Task: estimate the a dielectric-dependent hybrid+SOC result for the junction between β-Al₁.₅In₀.₅O₃ and β-AlGaO₃, strained to β-Al₁.₅In₀.₅O₃ (001) (remark: this method failed a lab check: barrier for holes).
Answer: hole barrier from the first layer into the second -0.145 eV

Task: estimate the a dielectric-dependent hybrid+SOC result for Ba0.5Sr0.5TiO3/La0.5Y0.5Al0.75Ga0.25O3 on NdGaO3(001).
Answer: hole barrier from the first layer into the second 0.454 eV, computed first layer's gap 3.298 eV and computed second layer's gap 6.801 eV

Task: estimate the a dielectric-dependent hybrid+SOC result for the junction between LaGa₀.₂₅Sc₀.₇₅O₃ and PbHfO₃, strained to PbHfO₃ (001).
Answer: hole barrier from the first layer into the second -0.811 eV, computed first layer's gap 6.26 eV and computed second layer's gap 3.48 eV

Task: estimate the a dielectric-dependent hybrid+SOC result for the junction between Sr₀.₅Pb₀.₅Zr₀.₅Hf₀.₅O₃ and CaZr₀.₇₅Sn₀.₂₅O₃, strained to Sr₀.₅Pb₀.₅Zr₀.₅Hf₀.₅O₃ (001).
Answer: hole barrier from the first layer into the second 1.248 eV, computed first layer's gap 4.353 eV and computed second layer's gap 6.159 eV

Q: What does HSE06+SOC give for the junction between In₀.₃₁₂₅Al₀.₄₃₇₅Ga₀.₂₅As₀.₁₈₇₅P₀.₈₁₂₅ and AlAs₀.₈₇₅P₀.₁₂₅, strained to GaAs (001)?
A: The hole barrier from the first layer into the second is 0.007 eV, the computed first layer's gap is 2.061 eV and the computed second layer's gap is 1.974 eV.

Task: estimate the a dielectric-dependent hybrid+SOC result for the junction between Y₀.₅Bi₀.₅Al₀.₂₅Sc₀.₇₅O₃ and BiGaO₃, strained to Sr₀.₅Pb₀.₅GeO₃ (001).
Answer: hole barrier from the first layer into the second 0.190 eV, computed first layer's gap 4.021 eV and computed second layer's gap 3.487 eV

Task: estimate the HSE06+SOC result for In0.125Ga0.875N/Al0.25Ga0.75N on GaN(0001) (remark: this method failed a lab check: barrier for holes).
Answer: hole barrier from the first layer into the second 0.308 eV

Task: estimate the a dielectric-dependent hybrid+SOC result for the junction between LaScO₃ and SrHfO₃, strained to KTaO₃ (001).
Answer: hole barrier from the first layer into the second 0.489 eV, computed first layer's gap 6.20 eV and computed second layer's gap 6.31 eV

Q: What does a dielectric-dependent hybrid+SOC give for β-Al1.25In0.5Ga0.25O3/β-AlIn0.5Ga0.5O3 on β-Ga2O3(−201) (remark: this method failed a lab check: barrier for holes)?
A: The hole barrier from the first layer into the second is -0.123 eV.

Q: What does HSE06+SOC give for the junction between Ge and In₀.₃₇₅Al₀.₆₂₅P, strained to Ge (110)?
A: The hole barrier from the first layer into the second is 1.387 eV, the computed first layer's gap is 0.716 eV and the computed second layer's gap is 2.193 eV.

Task: estimate the a dielectric-dependent hybrid+SOC result for the junction between BiGaO₃ and NaSbO₃, strained to CaTiO₃ (001).
Answer: hole barrier from the first layer into the second 1.92 eV, computed first layer's gap 3.49 eV and computed second layer's gap 3.93 eV

Q: What does a dielectric-dependent hybrid+SOC give for the junction between β-Al₁.₂₅In₀.₂₅Ga₀.₅O₃ and β-Al₀.₅Ga₁.₅O₃, strained to β-Al₀.₅Ga₁.₅O₃ (2̄01) (remark: this method failed a lab check: barrier for holes)?
A: The hole barrier from the first layer into the second is -0.050 eV.

Task: estimate the a dielectric-dependent hybrid+SOC result for the junction between YScO₃ and Ba₀.₅Ca₀.₅SnO₃, strained to GdScO₃ (001).
Answer: hole barrier from the first layer into the second 0.887 eV, computed first layer's gap 6.651 eV and computed second layer's gap 4.330 eV

Task: estimate the a dielectric-dependent hybrid+SOC result for PbTiO3/CaSnO3 on Sr0.5Pb0.5Hf0.5Ti0.5O3(001).
Answer: hole barrier from the first layer into the second 1.88 eV, computed first layer's gap 2.34 eV and computed second layer's gap 4.74 eV

Q: What does HSE06+SOC give for In0.5Al0.3125Ga0.1875As/Zn0.8125Cd0.1875S0.4375Te0.5625 on InP(110)?
A: The hole barrier from the first layer into the second is 0.264 eV, the computed first layer's gap is 1.105 eV and the computed second layer's gap is 1.764 eV.